First-principles data

| Formula | Space group | Method | Result |
|---|---|---|---|
| scandium carbodiimide (Sc2(CN2)3) | R-3c, #167 | r²SCAN | volume of the conventional unit cell (hexagonal axes, Z = 6) 890.3 Å³ |
| Sc2HfIn3 | P4/mmm | r²SCAN+rVV10 | conventional cell volume (6 atoms) 129.5 Å³; volume per atom 21.58 Å³ |
| Ga2PSb | P-4m2, #115 | MACE-MPA-0 (machine-learned potential) | cell volume V 99.84 Å³; number of formula units Z 1 |
| Cu4MgSr2Ge3 | P-4m2, #115 | r²SCAN | unit-cell volume 188.6 Å³; number of atoms in the cell 10 |
| LiIr4Al3 | I4/mmm | r²SCAN | conventional cell volume 208.5 Å³; number of atoms in the cell 16 |
| NiPt5Fe2 | I4/mmm | HSEsol | conventional cell volume 223.1 Å³; number of atoms in the cell 16 |
| Hg2Li3Na3 | Pn-3m, #224 | r²SCAN | cell volume V 353.3 Å³; number of formula units Z 2 |
| AlNi2In | P63/mmc | r²SCAN | cell volume 113.1 Å³; number of formula units Z 2; volume per atom 14.14 Å³ |
| YBrCl2 | C2/m, #12 | r²SCAN+rVV10 | unit cell volume 502.6 Å³; number of atoms in the cell 16 |
| γ-Zn8Au5 | - | r²SCAN | unit cell volume 805.5 Å³; number of formula units Z 4 |
| NaClF6 | R-3m | BEEF-vdW | unit cell volume (hexagonal axes) 362.4 Å³; number of formula units Z 3 |
| Rb2SiTe2Se | C2/m, #12 | r²SCAN+rVV10 | unit cell volume (Z = 4) 909.4 Å³; volume per atom 37.89 Å³ |
| SnHfZr2Pb4O12 | I4mm, #107 | GGA-PBE | volume of the unit cell 586.1 Å³; number of formula units Z 2; volume per atom 14.65 Å³ |
| Ni3Cu3Sn2 | Pmmm | GGA-PBEsol | unit cell volume (Z = 1) 104.2 Å³; volume per atom 13.02 Å³ |
| VSrB4 | P6/mmm, #191 | MACE-MPA-0 (machine-learned potential) | conventional cell volume 61.21 Å³; number of formula units Z 1 |
| As2O5 | C2/c | r²SCAN | cell volume V (28 atoms) 321.4 Å³ |
| LuScTa2O8 | I-4m2 | GGA-PBEsol | volume of the unit cell (24 atoms) 322.2 Å³; volume per atom 13.43 Å³ |
| Ta2CN | P3m1, #156 | GGA-PBEsol | cell volume V 53.03 Å³; number of formula units Z 1; volume per atom 13.26 Å³ |
| AuBe2 | Fd-3m, #227 | N12 | volume of the unit cell (24 atoms) 261.9 Å³ |
| delta-NiIn | Pm-3m | r²SCAN | unit-cell volume 30.20 Å³; number of formula units Z 1 |
| NbZrSr2O6 | P4/mmm, #123 | r²SCAN | cell volume 137.2 Å³; number of formula units Z 1 |
| NiBiAc2O6 | C2/m, #12 | r²SCAN+U | unit cell volume 290.4 Å³; number of formula units Z 2 |
| RuLaGe2 | R-3m, #166 | GGA-PBEsol | cell volume (hexagonal axes, 12 atoms) 238.3 Å³ |
| Ag4BaSb2 | R-3m, #166 | r²SCAN | unit cell volume (hexagonal axes) 521.5 Å³; number of atoms in the cell 21; volume per atom 24.83 Å³ |
| ordered Hg0.5Cd0.5Se | I-42d, #122 | PET-OMat-S+D3(BJ) (machine-learned potential) | unit-cell volume (16 atoms) 465.9 Å³ |
| filled β-cristobalite-type CsTaN2 | Fd-3m | GGA-PBEsol | cell volume V (Z = 8) 696.6 Å³ |
| cubic caesium silver antimony bromide | - | r²SCAN+rVV10 | unit cell volume (Z = 4) 1380 Å³ |
| PbSi2C2Sn | P3m1 | rev-vdW-DF2 | cell volume 200.2 Å³; number of formula units Z 2; volume per atom 16.68 Å³ |
| NiPd5 | C2/m | GGA-PBEsol | unit cell volume (Z = 2) 168.5 Å³ |
| Hf2PbSnO6 | Amm2, #38 | r²SCAN | unit-cell volume (20 atoms) 283.0 Å³; volume per atom 14.15 Å³ |
| IrZrB | Pmma, #51 | r²SCAN | conventional cell volume (Z = 6) 242.8 Å³ |
| Al2Cr3NbC2 | P3m1, #156 | HSE | unit cell volume 92.86 Å³; number of atoms in the cell 8 |